Computed values

With r2SCAN, we obtain for BiCa2SbO6 [No. 146] (at 300 K) a phononic part of the thermal conductivity of 3.5 W m⁻¹ K⁻¹, a kL (no isotope scattering) of 3.5 W m⁻¹ K⁻¹, a phonon thermal conductivity κph in grains of size 100 nm of 2.4 W m⁻¹ K⁻¹, a lattice contribution to the thermal diffusivity of 1.5 mm²/s, a constant-volume heat capacity of 2.37 MJ/(m³ K) and an anharmonic phonon line width in % of frequency (heat-capacity-weighted average) of 2.8.
With r2SCAN+rVV10, we obtain for Cu2CdSiS4(110) on Se(10-10) an ideal work of separation of 0.26 J/m2, a shortest nearest-neighbor distance across the interface of 2.81 angstrom and an interfacial dipole of 0.37 eV.